Calculated properties

BaSn3S6 (space group P21/m) was studied in r2SCAN+rVV10, where its vibrational entropy (50 K) equals 45 J/(mol K), its vibrational entropy (100 K) equals 123 J/(mol K), its vibrational entropy (200 K) equals 252 J/(mol K), its vibrational entropy (298 K) equals 342 J/(mol K), its vibrational entropy (600 K) equals 510 J/(mol K) and its vibrational entropy (1000 K) equals 636 J/(mol K).